Computed values

Fe$_8$O$_9$ [P$\bar{1}$, no. 2]
functional: Boltzmann equation in r2SCAN+U
average frequency-normalised phonon broadening at room temperature at the r2SCAN+U level: 3.7 %